DFT results

- Ba2RuIr3O12 (space group #8): DFT-r2SCAN electric field gradient (EFG) V_zz at ruthenium nuclei 2.37 ×10²¹ V/m², Ru quadrupolar coupling constant C_Q (absolute value) 26.3 MHz, highest-frequency Ru NQR line 7.86 MHz
- MgRh2IrC (space group P4/mmm): DFT-r2SCAN Fermi-level DOS including spin-orbit effects 0.63 per eV per atom, cohesive energy per atom with spin-orbit coupling (SOC) 5.43 eV/atom
- Pm6BiO12 (space group #148): DFT-HSE06 (remark: 4f levels left out) calculated spin-resolved band gap (one channel) 3.67 eV
- CaBi6O4(PO4)4 (space group P-1): DFT-r2SCAN average phonon frequency of the Ca atoms 182 cm⁻¹, average phonon frequency of the Bi atoms 102 cm⁻¹, average phonon frequency of the P atoms 629 cm⁻¹, average phonon frequency of the O atoms 461 cm⁻¹
- RbLaMo2O8 (space group #126): DFT-HSE06 calculated electronic band gap 5.3 eV
- Nb2Pd6Pt (space group #12): DFT-r2SCAN 4d orbital population per Nb atom (occupied states) 4.0, occupied Nb 4d band center relative to the Fermi level -3.15 eV, 4d orbital population per Pd atom (occupied states) 9.2, occupied Pd 4d band center relative to the Fermi level -3.27 eV, 5d orbital population per Pt atom (occupied states) 8.9, occupied Pt 5d band center relative to the Fermi level -3.98 eV
- MoWO6 (space group #99), neutral tungsten monovacancy, 32-atom cell: DFT-r2SCAN (remark: doubtful: the cell's symmetry or starting geometry may have kept it from a lower structure) mean outward NN displacement Δr around the defect -0.398 Å, greatest distance moved by any host atom 1.677 Å
- C10H16N2O9S3 (space group P-1): r2SCAN+rVV10 shifted to the HSE06 gap index of refraction at 51° to the b-axis for a wavelength of 589 nm 1.64, refractive index n at 37° from [100] (λ = 589 nm) 1.70, principal index of refraction at λ = 589 nm with vibration direction 33° from c 1.77
- BaGa2Ge2O8 (space group #14), substitutional aluminum on the germanium site, site 4e at 0.06 0.08 0.74: r2SCAN with HSE06 band edges (remark: further charges may be stable) acceptor ionization energy (−/0) 2.13 eV, (−/0) defect level below the bottom of the conduction band 3.19 eV
- LaP5 (space group #11): HSE06 + SOC intrinsic Seebeck coefficient at 300 K -5 uV/K, intrinsic Seebeck coefficient at 600 K -55 uV/K, intrinsic Seebeck coefficient at 900 K -57 uV/K
- NiPd6InTe (space group #123), double counting: fixed, bands: pbesol, kelvin: 600: PBEsol+DMFT at 600 K with a fixed double counting, paramagnetic DMFT gap in the paramagnetic phase 0.0 eV, largest screened local moment along one axis from paramagnetic DMFT 0.85 μ_B, highest DMFT-calculated instantaneous local moment along the quantization axis 1.05 μ_B
- Ru3IrO8 (space group #71): DFT-r2SCAN plasma frequency ω_p 2.55 eV, RMS Fermi velocity 2.55 ×10⁵ m/s, λ × ρ_0 21.8 ×10⁻¹⁶ Ω m², ω_p,min 2.36 eV, maximum Drude plasma frequency 2.70 eV, ρλ along the most favorable axis 20.1 ×10⁻¹⁶ Ω m²
- Ca2Mn2C3 (space group #12): DFT-r2SCAN modulus of rigidity 50.6 GPa, Young's modulus E 130 GPa, Poisson's ratio 0.29, ρ 4.07 g/cc, bulk modulus −V(∂P/∂V) 101 GPa, elastic anisotropy (universal index) 1.6
- BaMn2O3 (space group #71): r2SCAN+U Mn quadrupolar coupling constant C_Q (absolute value) 18.8 MHz, highest-frequency Mn NQR line 5.51 MHz
- KBiS2(10-14) [R-3m] grown on GaAs(110) [F-43m]: r2SCAN+rVV10 ideal work of separation 0.505 J m-2, shortest distance across the interface 2.33 Å, interfacial dipole shift -1.77 eV
- Zn2SO4 (space group #13): MACE-MPA-0+D3(BJ) (machine-learned potential) ΔE_f -1.3 eV/atom
- NaBeSb (space group #194): DFT-PBEsol ΔE_f -0.2 eV/atom
- Mg2CoH5 (space group #129): DFT-r2SCAN electron Fröhlich coupling constant 1.31, electron polaron binding energy 60 meV, polaron mass for electrons 0.86 mₑ, hole Fröhlich parameter α_h 2.51, stabilisation energy of the hole polaron 118 meV, m* (hole polaron) 4.3 mₑ
- Ru2TaVO8 (space group #44), +1.2% biaxial strain in the (010) plane: DFT-r2SCAN volume 11 Å³ per atom
- C13H14N4O4 (space group #2): r2SCAN+rVV10 shifted to the HSE06 gap calculated absorption onset relative to the band gap 0.50 eV, photon energy hν at the 10 per micron onset of direct absorption 4.08 eV, 589 nm absorption coefficient due to k-conserving transitions 0.00 per μm, ideal PCE at 0.5 μm absorber thickness (direct transitions only) 3.8 %
- (001) Rh2IrGa3 surface (space group #123), a half-occupied layer of Ga termination above Rh, Ga and Ir: DFT-r2SCAN surface energy σ 1.5 J m-2
- BaIn2 (space group #74): HSE06 + SOC undoped electrical conductivity over relaxation time at 300 K 95 ×10¹⁸ per Ω m s, undoped electrical conductivity over relaxation time at 600 K 97 ×10¹⁸ per Ω m s, undoped electrical conductivity over relaxation time at 900 K 100 ×10¹⁸ per Ω m s
- Ta4MoFe (space group #123): DFT-r2SCAN (remark: the magnetic order is undecided) maximum on-site magnetic moment 1.64 μ_B, saturation magnetisation μ_0M_s 0.00 T, absolute DOS spin polarization at E_F 0.00 %
- K3SiTe3 (space group #12): diffusion Monte Carlo on cohesion (with LDA's fixed nodes) atomisation energy per atom calculated with diffusion QMC 3.07 eV/atom
- Mg2PtAu (space group #123): DFT-r2SCAN perceptual lightness L* 89, CIELAB a* 0.00, colour coordinate b* 1, CIELAB chroma C* 1
- Fe(110)/single-layer SnS: r2SCAN+rVV10 (remark: the sheet didn't stay whole) rigid work of separation 3.241 J m-2, height of the monolayer above the substrate surface 2.409 Å, contact work function 5.039 eV, change in vacuum level upon adsorption of the 2D material -0.199 eV
- Th2Pd2In (space group #127): DFT-r2SCAN (remark: metallic, and in good metals electrons carry most of the heat) B/G 3.16, longitudinal sound velocity 3.74 km s⁻¹, transverse sound velocity 1.76 km s⁻¹, mean sound velocity v_m 1.98 km s⁻¹, characteristic Debye temperature Θ 205 K, κ_L,min 0.49 W/mK
- güggenite (Cu2MgO3): r2SCAN+U ΔE_f -1.5 eV/atom
- BaAg2ZnF8 (space group #2): DFT-r2SCAN root-mean-square displacement of Ag along one axis at 298 K 0.114 Å, root-mean-square displacement of Ba along one axis at 298 K 0.111 Å, root-mean-square displacement of Zn along one axis at 298 K 0.104 Å, root-mean-square displacement of F along one axis at 298 K 0.138 Å
- Sr2CuP2 (space group C2/m): DFT-r2SCAN volume 23 Å³ per atom
- TaSe2Br2 (space group #2): r2SCAN+rVV10 electric field gradient (EFG) V_zz at tantalum nuclei 17.4 ×10²¹ V/m², Ta-site field-gradient asymmetry parameter 0.49, Ta quadrupolar coupling constant C_Q (absolute value) 1331 MHz, highest-frequency Ta NQR line 278 MHz
- Y3Ga (space group Pm-3m): DFT-r2SCAN ρ 5.21 g/cc, energy above the convex hull of competing phases 155 meV atom⁻¹, cohesive energy E_c 4.05 eV/atom, Fermi-level density of states 0.67 per eV per atom